Crystal  Symmetry  Functional  Rms displacement along one axis at 298 K (Ba) [Å]  Rms displacement along one axis at 298 K (Sr) [Å]  Rms displacement along one axis at 298 K (O) [Å]
BaSr5O6  C2/m  DFT (r2SCAN)  0.083  0.081  0.093